Simulation summary

When HfAl4C4 (P63mc) (temperature: 300) is calculated with r²SCAN, the lattice contribution to the thermal conductivity at 300 K, maximized over direction (Boltzmann equation, r2SCAN functional) is 23.30 W/m-K, the average lattice thermal conductivity κ_L at 300 K without isotope scattering (Boltzmann transport equation, r2SCAN) is 18.24 W/m-K, the four-phonon contribution to the total scattering rate of heat-carrying phonons at 300 K (BTE, r2SCAN) is 3.4 %, the phonon MFP at 50% of cumulative κ_L at 300 K from the Boltzmann transport equation with r2SCAN is 29.6 nm, the κ_L along a at 300 K (BTE, r2SCAN) is 23.30 W/m-K and the lattice thermal conductivity along the b axis at 300 K (BTE, r2SCAN) is 23.30 W/m-K.

We ran r²SCAN on Mg5Se4S (Immm) and found that its lattice contribution to the thermal conductivity at 300 K, maximized over direction (Boltzmann equation, r2SCAN functional) is 6.34 W/m-K.

When CdZn4Se4S (Imm2) is calculated with r²SCAN, the lattice contribution to the thermal conductivity at 300 K, maximized over direction (Boltzmann equation, r2SCAN functional) is 11.05 W/m-K.

We ran r2SCAN+rVV10 on HfRaTe3 (No. 62) (temperature: 300) and found that its lattice contribution to the thermal conductivity at 300 K, maximized over direction (Boltzmann equation, r2SCAN functional) is 1.23 W/m-K, its average lattice thermal conductivity κ_L at 300 K without isotope scattering (Boltzmann transport equation, r2SCAN) is 1.10 W/m-K, its four-phonon contribution to the total scattering rate of heat-carrying phonons at 300 K (BTE, r2SCAN) is 9.7 %, its phonon MFP at 50% of cumulative κ_L at 300 K from the Boltzmann transport equation with r2SCAN is 6.1 nm, its κ_L along a at 300 K (BTE, r2SCAN) is 1.12 W/m-K and its lattice thermal conductivity along the b axis at 300 K (BTE, r2SCAN) is 1.23 W/m-K.

When Al2KGeAs (No. 164) (temperature: 300) is calculated with r2SCAN+rVV10, the lattice contribution to the thermal conductivity at 300 K, maximized over direction (Boltzmann equation, r2SCAN functional) is 7.82 W/m-K, the average lattice thermal conductivity κ_L at 300 K without isotope scattering (Boltzmann transport equation, r2SCAN) is 6.11 W/m-K, the four-phonon contribution to the total scattering rate of heat-carrying phonons at 300 K (BTE, r2SCAN) is 10.0 %, the phonon MFP at 50% of cumulative κ_L at 300 K from the Boltzmann transport equation with r2SCAN is 26.4 nm, the κ_L along a at 300 K (BTE, r2SCAN) is 7.82 W/m-K and the lattice thermal conductivity along the b axis at 300 K (BTE, r2SCAN) is 7.82 W/m-K.

When CaSr2Sb2 (No. 72) is calculated with r2SCAN+rVV10, the lattice contribution to the thermal conductivity at 300 K, maximized over direction (Boltzmann equation, r2SCAN functional) is 2.22 W/m-K.

When hexagonal CrSi2 is calculated with r²SCAN, the lattice contribution to the thermal conductivity at 300 K, maximized over direction (Boltzmann equation, r2SCAN functional) is 34.37 W/m-K.